BaTa2Sb2O11 (space group Cm) | r2SCAN meta-GGA | Ba-site bond length averaged over the 6 nearest neighbours: 2.804 angstrom